CrRh [Pmma, no. 51] | r²SCAN | mean-field ordering temperature 1260 K | Weiss constant θ -1360 K | energy width of the spin-wave spectrum 360 meV | fastest spin-wave speed 99 km s⁻¹
KAgZrTeSe2 [P21/m] | r2SCAN+rVV10 | volume 26.9 A^3/atom
SrCa7Mn8O21 [P1, no. 1] | HSE06 | calculated band gap Eg 0.00 eV
MgZrZn [P4mm, no. 99] | r²SCAN | volume 19.5 A^3/atom